Simulation summary

Task: estimate the PET-OMAD-S (machine-learned potential) result for Hf2TiN3 (space group P21/m).
Answer: unit cell volume (Z = 2) 128.7 Å³

Task: estimate the DFT (LDA) result for Ca2AuAg (space group No. 225).
Answer: unit cell volume 354.1 Å³ and number of formula units Z 4

Task: estimate the DFT (r2SCAN) result for CSi3 (space group No. 115).
Answer: unit cell volume (8 atoms) 117.3 Å³ and volume per atom 14.66 Å³

Task: estimate the PET-OMat-S (machine-learned potential) result for Sc2GaYN4 (space group No. 44).
Answer: unit cell volume (32 atoms) 388.0 Å³ and volume per atom 12.13 Å³

Q: What does DFT-PBEsol give for YBiV2O8 (space group No. 119)?
A: The unit cell volume (Z = 2) is 328.9 Å³ and the volume per atom is 13.70 Å³.

Task: estimate the revPBE result for minium (Pb3O4).
Answer: unit cell volume (Z = 4) 575.7 Å³

Q: What does r2SCAN+SOC give for Ta7Ru (space group No. 139)?
A: The unit cell volume is 277.1 Å³ and the number of formula units Z is 2.

Task: estimate the MACE-MPA-0 (machine-learned potential) result for Fe4Rh5Zn (space group No. 123).
Answer: unit cell volume (10 atoms) 137.7 Å³

Q: What does DFT (r2SCAN) give for rock-salt MnN (space group Fm-3m)?
A: The unit cell volume is 73.44 Å³, the number of atoms in the cell is 8 and the volume per atom is 9.180 Å³.

Task: estimate the DFT-PBE result for cubic CsPbF3.
Answer: unit cell volume (Z = 1) 117.8 Å³ and volume per atom 23.56 Å³

Q: What does DFT-PBEsol give for SmSeF (space group No. 166)?
A: The unit cell volume (hexagonal axes) is 398.0 Å³ and the number of formula units Z is 6.

Task: estimate the r2SCAN+rVV10 result for Ba4PbTeSe4 (space group No. 87).
Answer: unit cell volume 718.8 Å³ and number of atoms in the cell 20

Task: estimate the DFT (r2SCAN) result for InAu3Sb (space group No. 59).
Answer: unit cell volume 214.4 Å³ and number of formula units Z 2

Q: What does DFT (r2SCAN) give for Fr2Zn3F8 (space group No. 12)?
A: The unit cell volume is 471.4 Å³ and the number of atoms in the cell is 26.

Task: estimate the SevenNet-0+D3(BJ) (machine-learned potential) result for CS2 (space group Pnma).
Answer: unit cell volume (Z = 4) 343.1 Å³ and volume per atom 28.60 Å³

Task: estimate the DFT-PBEsol result for Li8Te3SeO16 (space group No. 3).
Answer: unit cell volume (Z = 1) 297.6 Å³

Q: What does PET-OMAD-S (machine-learned potential) give for KCuS (space group Pnma)?
A: The unit cell volume (Z = 4) is 344.4 Å³.

Q: What does r2SCAN+rVV10 give for BiSnCl5 (space group No. 2)?
A: The unit cell volume (Z = 2) is 365.7 Å³.

Q: What does r2SCAN+rVV10 give for TlTaO3 (space group No. 227)?
A: The unit cell volume (Z = 16) is 1201 Å³ and the volume per atom is 15.01 Å³.

Task: estimate the DFT-PBEsol result for MoCrC2 (space group P63/mmc).
Answer: unit cell volume (Z = 2) 73.59 Å³

Task: estimate the DFT-PBEsol result for HfVO4 (space group No. 119).
Answer: unit cell volume 146.4 Å³ and number of formula units Z 2

Q: What does DFT-PBEsol give for B3 BeSe?
A: The unit cell volume (8 atoms) is 135.4 Å³.

Task: estimate the DFT (r2SCAN) result for BiTaO4 (space group No. 65).
Answer: unit cell volume (Z = 2) 170.4 Å³ and volume per atom 14.20 Å³

Task: estimate the revPBE result for HfTiZr3N5 (space group No. 44).
Answer: unit cell volume 235.7 Å³ and number of atoms in the cell 20